Simulation summary

At the WC level, Fe2MnNi in Fm-3m shows an average DOS within approximately ±0.2 eV of the Fermi level of 1.383 states/eV per atom, an average electron speed at the Fermi level of 1.537 10⁵ m/s, a spin polarisation near the Fermi level of -11.13 % and a largest local magnetic moment (spin contribution) of 2.647 μ_B. At the HSE03 level, the (11-20) surface of Zr4GeC2As in P-6m2 (5.0 Å film) shows an average DOS within approximately ±0.2 eV of the Fermi level of 0.294 states/eV per atom. At the GGA-PBEsol level, the (10-10) surface of Os2B3 in P63/mmc (10.1 Å film) shows an average DOS within approximately ±0.2 eV of the Fermi level of 0.268 states/eV per atom. At the GGA-PBEsol level, PbGe3 in I-42d shows an average DOS within approximately ±0.2 eV of the Fermi level of 0.091 states/eV per atom. According to r²SCAN, Mn2B2Sn in Cmmm has an average DOS within approximately ±0.2 eV of the Fermi level of 0.728 states/eV per atom, a spin polarisation near the Fermi level of -43.18 % and a largest local magnetic moment (spin contribution) of 2.199 μ_B. According to r²SCAN, the (110) surface of Zr3GaN in Cmcm (9.7 Å film) has an average DOS within approximately ±0.2 eV of the Fermi level of 0.769 states/eV per atom. According to r²SCAN, Pt in R-3m (-1% biaxial strain in the (0001) plane) has an average DOS within approximately ±0.2 eV of the Fermi level of 1.547 states/eV per atom, an average electron speed at the Fermi level of 4.210 10⁵ m/s, an elastic strain energy of 3.807 meV atom⁻¹ and an avg. in-plane stress (+ = tension) of -4.571 GPa. According to rev-vdW-DF2, the (10-10) surface of Y3Ag2Al in P-3m1 (8.7 Å film) has an average DOS within approximately ±0.2 eV of the Fermi level of 0.905 states/eV per atom.